DFT results

crystal; symmetry; system; theory; remark; result
AgAlGeTe4; I-4, no. 82; temperature: 300 K; r²SCAN+rVV10; -; "third-order force as a percentage of the second-order force for classical thermal displacements 20; percent of heat-carrying phonon scattering due to four-phonon processes 13; 100 × κ_C/(κ_P + κ_C) 2"
PtN2O2; R-3m, no. 166; -; LDA; doubtful: it relaxed to a cell whose proportions differ from the given one's by over 8%; softest optical mode frequency at q = 0 (negative if unstable) 76.72 cm-1
BaAg2Te2; Pnma; -; r²SCAN+rVV10; -; cell volume per atom 30 A^3/atom
tin carbide (SnC); P4_2/mnm, no. 136; uniaxial [001] strain of +0.5%; r²SCAN+D3(BJ)-ATM; doubtful; total (electronic + ionic) dielectric constant 12
Y4Ge2C; Cmce, no. 64; -; r2SCAN; -; "shortest Y–C distance 2.37 Å; shortest Y–Ge distance 2.94 Å"
SrLa3Cr4O12; Cm, no. 8; -; r²SCAN+U; -; net spin moment 0.0 Bohr magnetons per atom
MgCoF6; R-3, no. 148; -; r²SCAN+U and HSE06; -; total (electronic + ionic) dielectric constant 5
Mg8V5O16; P1, no. 1; -; r²SCAN+U; -; "elastic constant C11 297 GPa; elastic constant C12 104 GPa; elastic constant C13 103 GPa; elastic constant C22 287 GPa; elastic constant C23 104 GPa; elastic constant C33 293 GPa"